First-principles data

[DFT-r2SCAN] δ-Ni2Al3 (P-3m1), at 600 K: frequency at which the normalised accumulated lattice thermal conductivity reaches 50% = 101 cm⁻¹, frequency at which the normalised accumulated lattice thermal conductivity reaches 90% = 200 cm⁻¹
[DFT-r2SCAN] Ba2CaSeO6 (Fm-3m), at 300 K: frequency at which the normalised accumulated lattice thermal conductivity reaches 50% = 73 cm⁻¹, frequency at which the normalised accumulated lattice thermal conductivity reaches 90% = 183 cm⁻¹
[DFT-r2SCAN] zinc orthoarsenite (P2_1/c), at 300 K: frequency at which the normalised accumulated lattice thermal conductivity reaches 50% = 35 cm⁻¹, frequency at which the normalised accumulated lattice thermal conductivity reaches 90% = 93 cm⁻¹
[r²SCAN+rVV10] lead sesquioxide (R-3), at 300 K: frequency at which the normalised accumulated lattice thermal conductivity reaches 50% = 33 cm⁻¹, frequency at which the normalised accumulated lattice thermal conductivity reaches 90% = 113 cm⁻¹
[DFT-r2SCAN] hexagonal yttrium phosphate, at 300 K: frequency at which the normalised accumulated lattice thermal conductivity reaches 50% = 70 cm⁻¹, frequency at which the normalised accumulated lattice thermal conductivity reaches 90% = 211 cm⁻¹
[DFT-r2SCAN] AgZnScF6 (P-31c), at 300 K: frequency at which the normalised accumulated lattice thermal conductivity reaches 50% = 43 cm⁻¹, frequency at which the normalised accumulated lattice thermal conductivity reaches 90% = 258 cm⁻¹
[DFT-r2SCAN] Cu2CdSiTeS3 (Cm), at 300 K: frequency at which the normalised accumulated lattice thermal conductivity reaches 50% = 29 cm⁻¹, frequency at which the normalised accumulated lattice thermal conductivity reaches 90% = 53 cm⁻¹
[DFT-r2SCAN] aluminum fluoride (P4/nmm), at 300 K: frequency at which the normalised accumulated lattice thermal conductivity reaches 50% = 100 cm⁻¹, frequency at which the normalised accumulated lattice thermal conductivity reaches 90% = 419 cm⁻¹
[r²SCAN+rVV10] Al2Si4O10(O2) (P-1), at 600 K: frequency at which the normalised accumulated lattice thermal conductivity reaches 50% = 114 cm⁻¹, frequency at which the normalised accumulated lattice thermal conductivity reaches 90% = 325 cm⁻¹
[r²SCAN+rVV10] yttrium bromide (R-3), at 300 K: frequency at which the normalised accumulated lattice thermal conductivity reaches 50% = 28 cm⁻¹, frequency at which the normalised accumulated lattice thermal conductivity reaches 90% = 88 cm⁻¹
[DFT-r2SCAN] Cs2LiPO4 (Cmc2_1), at 300 K: frequency at which the normalised accumulated lattice thermal conductivity reaches 50% = 33 cm⁻¹, frequency at which the normalised accumulated lattice thermal conductivity reaches 90% = 143 cm⁻¹
[DFT-r2SCAN] YAgSe2 (P-42_1m), at 300 K: frequency at which the normalised accumulated lattice thermal conductivity reaches 50% = 29 cm⁻¹, frequency at which the normalised accumulated lattice thermal conductivity reaches 90% = 123 cm⁻¹
[DFT-r2SCAN] BaSrPdF6 (Aea2), at 300 K: frequency at which the normalised accumulated lattice thermal conductivity reaches 50% = 37 cm⁻¹, frequency at which the normalised accumulated lattice thermal conductivity reaches 90% = 179 cm⁻¹